We ran DFT (r2SCAN) on orthorhombic KBa<sub>2</sub>Nb<sub>3</sub>O<sub>10</sub> (Cmcm, No. 63) and found that its static dielectric constant is 135.1.

When rhombohedral BaHfSb<sub>2</sub> (R-3m, No. 166) is calculated with hybrid DFT (HSE06), the density is 7.23 g/cm³.

We ran DFT (r2SCAN) on Rb2Cu3AlF12 (C2) and found that its volume is 14.1 Å³/atom.

When rhombohedral CsGeBr3 (R3m) is calculated with DFT (PBE), the volume is 38.2 Å³/atom.

When hexagonal NiCu<sub>3</sub> (P-6m2, No. 187) is calculated with DFT (PBEsol), the formation energy is 0.01 eV/atom.

We ran DFT (PBEsol) on monoclinic Cs<sub>2</sub>YAcS<sub>4</sub> (P2/m, No. 10) and found that its net magnetic moment is 0.00 μB/atom.

We ran r²SCAN+rVV10 on BaSr3H4I4 (P4mm) and found that its change of the mean refractive index with pressure is 41.37 10⁻³ per GPa and its largest stress-optic coefficient is 17.07 per TPa.

We ran DFT (r2SCAN) on triclinic ordered NaAsSe<sub>0.5</sub>S<sub>1.5</sub> (P1, No. 1) and found that its density is 3.12 g/cm³ and its cohesive energy is 3.10 eV/atom.